| Compound | Symmetry | Theory | Result |
|---|---|---|---|
| CaAlGe (calcium aluminum germanide) | #187 | r2SCAN | cell volume V (3 atoms) 68.46 Å³ |
| LiScSi2 (lithium scandium silicide) | #62 | r2SCAN | unit-cell volume (Z = 4) 267.5 Å³; volume per atom 16.72 Å³ |
| BaAlCuS3 (barium aluminum copper sulfide) | #63 | PET-MAD-S 1.6 (machine-learned potential) | unit cell volume (Z = 4) 481.7 Å³ |
| Li4Mg2Pd3Si3 | P3m1 | r2SCAN | unit-cell volume (Z = 1) 166.1 Å³ |
| Cs2AsSe2 | C2/m | HSE06+D3 | unit cell volume 735.0 Å³; number of atoms in the cell 20 |
| Pd2AgZn intermetallic | #123 | PBEsol | unit cell volume (4 atoms) 58.48 Å³ |
| YTaO4 | P-4m2 | PBE | conventional cell volume (Z = 1) 69.78 Å³; volume per atom 11.63 Å³ |
| CoCu4Al5 | C2/m | LDA | unit-cell volume (20 atoms) 259.1 Å³ |
| CsYZnSe3 | Cmcm | PBE+D3 | conventional cell volume 705.6 Å³; number of formula units Z 4; volume per atom 29.40 Å³ |
| Mo3Si5C8 | #156 | MACE-MPA-0 (machine-learned potential) | cell volume V 181.4 Å³; number of atoms in the cell 16 |
| BaAg2SnSe2S2 | #5 | r2SCAN+rVV10 | cell volume V 419.7 Å³; number of formula units Z 2; volume per atom 26.23 Å³ |
| Mg2Ga intermetallic | #190 | r2SCAN | unit cell volume (Z = 6) 354.4 Å³ |
| Co4PtAl5 intermetallic | #123 | MACE-MPA-0 (machine-learned potential) | unit cell volume (Z = 1) 121.7 Å³ |
| Fe5Co intermetallic | #164 | r2SCAN | volume of the unit cell (6 atoms) 69.30 Å³ |
| BaCo2GeP | #107 | r2SCAN | unit cell volume (Z = 2) 185.9 Å³; volume per atom 18.59 Å³ |
| Na2AuInCl6 | P1 | r2SCAN+rVV10 | unit-cell volume (10 atoms) 249.8 Å³; volume per atom 24.98 Å³ |
| SnIrF6 (tin iridium fluoride) | #148 | vdW-DF-cx | unit cell volume (hexagonal axes, Z = 3) 336.3 Å³ |
| Ca2NiO3Br | P4/nmm | rVV10 | unit-cell volume 212.7 Å³; number of atoms in the cell 14 |
| Ca8Mg2Ir intermetallic | #12 | r2SCAN | unit cell volume 739.9 Å³; number of formula units Z 2 |
| Zr3Cu4Pb2 intermetallic | #189 | optB88-vdW | unit cell volume (Z = 1) 167.7 Å³; volume per atom 18.64 Å³ |
| Bi4SSeTe4 | #12 | PBE+D3(BJ) | unit-cell volume 623.9 Å³; number of atoms in the cell 20; volume per atom 31.19 Å³ |
| Zn3In2O6 (zinc indium oxide) | #160 | PBEsol | conventional cell volume (hexagonal axes) 419.2 Å³; number of formula units Z 3; volume per atom 12.70 Å³ |
| GaAlNP | #9 | PBEsol | unit cell volume 238.7 Å³; number of formula units Z 4; volume per atom 14.92 Å³ |
| Zr4PdZn | Cmmm | r2SCAN | unit cell volume (Z = 2) 243.1 Å³; volume per atom 20.26 Å³ |